Simulation summary

When KSc4Zr4Nb2C9F2 (#166) is calculated with r2SCAN, the unit-cell volume (hexagonal axes, 66 atoms) is 856.7 Å³ and the volume per atom is 12.98 Å³.